Calculated properties

[r2SCAN] InAu4Ba2Si3 in P-4m2: avg. Bader vol. (Ba) = 24.5 Å3, avg. Bader vol. (Au) = 25.3 Å3, avg. Bader vol. (In) = 20.2 Å3, avg. Bader vol. (Si) = 18.1 Å3
[r2SCAN and HSE06] MnCu2SiSe4 in Pmn2_1: maximum longitudinal piezoelectric stress coefficient = 0.17 C m⁻², maximum longitudinal piezoelectric strain coefficient = 2.4 pC/N, largest piezoelectric shear constant d = 3.1 pC/N, abs(dh) = 0.3 pC/N, maximum longitudinal g coefficient = 29.7 mV m/N, largest squared electromechanical coupling coefficient for thickness vibration = 0.3 %
[r2SCAN] Co4Ni7Pt in P-1: elastic constant C24 = 0.0 GPa, elastic constant C25 = 39.9 GPa, elastic constant C26 = 0.4 GPa, elastic constant C34 = -0.7 GPa, elastic constant C35 = 9.2 GPa, elastic constant C36 = 1.6 GPa
[HSE06] Li2GeSSe2 in Cmc2_1 (remark: without LO-TO splitting): highest-frequency Γ mode without LO–TO splitting = 361 cm-1
[r2SCAN] Ga4CO4 in Cmc21: elastic constant C44 = 75.6 GPa, elastic constant C55 = 66.4 GPa, elastic constant C66 = 55.0 GPa
[r2SCAN with HSE06 band edges] PdDy2BaO5 in P4/mbm, Dy vacancy (remark: further charges may be stable): zero-phonon line (ZPL) for electron capture at q = -2 = 2.92 eV, structural relaxation energy after a defect of charge -2 captures an electron = 0.77 eV, mean phonon energy Eph for capture of an electron by the -2 charge state = 60 meV, Huang–Rhys factor (lower bound) for electron capture in the -2 charge state = 12.9, configuration-coordinate crossing-point barrier for electron capture by the -2 charge state = 1.51 eV, PL band maximum ħω_max for radiative capture of a CBM electron in charge state -2 = 2.15 eV
[r2SCAN+rVV10] In2CuAgTe2Se2 in C2, (20-1) surface, Se termination above AgIn and, on the other side, CuInTe2 termination above Se: mean specific surface energy = 0.42 J/m², half the trace of the mean surface stress tensor (tensile positive) = 0.4 N/m
[HSE06] Al2Cu3La in P6/mmm: mean atomic volume = 17.4 A^3/atom